First-principles data

Task: estimate the HSE06 result for ThRh$_{2}$Ge$_{2}$ in I4/mmm.
Answer: calculated band-gap energy 0.00 eV

Q: What does MACE-MPA-0 (machine-learned potential) give for Ru$_{6}$Zn$_{2}$SiGe$_{3}$ in I4mm (remark: doubtful: the cell and its end members may not have kept one structure)?
A: The formation energy referenced to the P4/mmm phases of Ru$_{3}$ZnSi$_{2}$ and Ru$_{3}$ZnGe$_{2}$ is 6.874 meV per atom.

Task: estimate the r²SCAN result for La$_{12}$MgAl$_{3}$ in P4/mmm.
Answer: La-5d N(E$_{F}$) per eV per La atom 1.30, La-4f N(E$_{F}$) per eV per La atom 0.13 and Al-3p N(E$_{F}$) per eV per Al atom 0.64

Q: What does r²SCAN give for MnTh$_{2}$N$_{4}$ in I4/mmm?
A: The hole effective mass in the ab plane is 2.9 m_e and the c-axis hole mass m$_{h}$,c is 0.19 m_e.

Q: What does HSE06 give for Tl$_{2}$MnGeSe$_{4}$ in I$\bar{4}$2m?
A: The calculated lowest direct bandgap is 0.99 eV and the calculated electronic band gap E$_{g}$ with SOC included is 0.79 eV.

Q: What does r²SCAN+U give for SrNpO3 in Imma?
A: The net magnetic moment μ is 0.00 μB per atom.

Task: estimate the PBEsol result for IrNiCu in P3m1.
Answer: elastic tensor component C$_{12}$ 182.8 GPa, elastic tensor component C$_{13}$ 142.7 GPa, elastic tensor component C$_{33}$ 393.4 GPa, elastic tensor component C$_{44}$ 92.81 GPa, maximum site-projected spin moment 0.453 Bohr magnetons and Hill-averaged Poisson ratio 0.302

Task: estimate the r²SCAN result for LuScN$_{2}$ in R$\bar{3}$m.
Answer: electron band mass 0.21 m_e

Q: What does r²SCAN+rVV10 give for orthorhombic FeP$_{2}$(010) grown on trigonal SrSb$_{2}$O$_{6}$(10$\bar{1}$1)?
A: The work of separation W$_{sep}$ is 0.87 J m-2, the shortest interatomic distance across the interface is 1.55 Å and the potential step due to the interface dipole is 0.92 eV.

Task: estimate the r²SCAN result for a (101)-oriented surface of CaZn$_{4}$Al$_{2}$ in I4/mmm (12.3-Å-thick slab).
Answer: surface energy 0.87 J m-2

Q: What does r²SCAN give for ordered Ca$_{3}$In$_{1.5}$Al$_{0.5}$ in P2$_{1}$/m?
A: The calculated band-gap energy is 0.00 eV.

Task: estimate the r²SCAN result for germanium dissolved at low concentration in Ru$_{15}$GeB$_{24}$ in P3m1 (remark: with the Ge on B).
Answer: dopant solution energy 2.03 eV, dopant ΔH$_{sol}$ at saturation 2.34 eV, ΔV per solute atom 10.7 Å^3 and solute-vacancy binding energy 0.27 eV

Task: estimate the OFR2 result for HfPd$_{2}$In in P4/mmm.
Answer: enthalpy of formation -0.56 eV atom⁻¹

Q: What does r²SCAN give for Ca4ZrTi3Ge4O20 in P-1?
A: The shear elastic modulus is 62 GPa and the Young's modulus (Y) is 158 GPa.

Q: What does HSE06 give for Bi$_{3}$TiO$_{7}$ in C222$_{1}$?
A: The calculated lowest direct bandgap is 0.22 eV.

Task: estimate the r²SCAN+rVV10 result for K3Sm2DyS6 in C2/m.
Answer: hole mass along the b-axis 0.66 m_e, a-axis hole mass m$_{h}$,a 0.66 m_e and hole effective mass perpendicular to the ab plane 3.5 m_e